Task: estimate the r2SCAN+U result for Sr2YMn2O7 (P21/m).
Answer: states at the Fermi level per eV per atom of its element (Sr 4d) 0.003, states at the Fermi level per eV per atom of its element (Y 4d) 0.008, states at the Fermi level per eV per atom of its element (Mn 3d) 0.25 and states at the Fermi level per eV per atom of its element (O 2p) 0.050